compound	expt.	theory	lowest optical phonon at the zone centre (negative if imaginary) [cm⁻¹]	mean linear thermal expansion coefficient at 300 K [10⁻⁶/K]	thermal expansion coefficient across the c axis at 300 K [10⁻⁶/K]	thermal expansion coefficient along the c axis at 300 K [10⁻⁶/K]	mean Grüneisen parameter at 300 K	heat capacity at constant pressure at 300 K [J/(mol K)]
A-type yttrium oxide (Y2O3)	Y2O3 (C-type rare earth, Ia-3): linear thermal expansion coefficient 8.1 10⁻⁶/K (298 to 933 K, approximate, common value for several rare-earth oxides); Y2O3 (Ia-3): linear thermal expansion coefficient 7.1 10⁻⁶/K, heat capacity 102 J/(mol K) (298 K); Y2O3 (bixbyite, Ia-3): linear thermal expansion coefficient 7.5 10⁻⁶/K (300 K); Y2O3 (cubic, Ia-3): Grüneisen parameter 1.164 (polycrystal, 298 K, resonance)	PBEsol	140.1	10.89	9.392	13.89	1.891	102.95